Simulation summary

- YTaRu2 [P4/mmm]: DFT (r2SCAN) EFG Vzz (Y) -3.05 ×10²¹ V/m², ηQ(Y) 0.00, EFG Vzz (Ta) -1.95 ×10²¹ V/m², ηQ(Ta) 0.00, Ta quadrupolar coupling magnitude 149 MHz, Ta NQR frequency ν_NQR (highest line) 32.0 MHz
- calcium gallium oxide (Ca3Ga2O6) [I4/mmm], (101) face, 3.7 Å film: DFT-LDA (remark: doubtful: it includes the strain energy of another functional's geometry) surface energy γ 1.1 J/m²
- Zn2CuAl [Cmmm]: hybrid DFT (HSE06) computed bandgap 0.0 eV
- AgIn2PS2 [I-4m2]: DFT (PBEsol) mean atomic volume 24 Å³ per atom